Calculated properties

Compound  Space group  Case  Functional  Surface energy [J m⁻²]
Y4Sb3  I-43d  (310) surface  r²SCAN+rVV10  1.06
Ga2MnMgN4  No. 31  (010) surface  r²SCAN  1.46
Ge2TeSe  R-3m  (10-14) surface  r²SCAN  0.14
Nb2CP  P63/mmc  (10-12) surface  PBEsol  2.37